DFT results

- BaP2HfO6 in R-3: PBEsol conventional cell volume (hexagonal axes, Z = 3) 440.7 Å³, volume per atom 14.69 Å³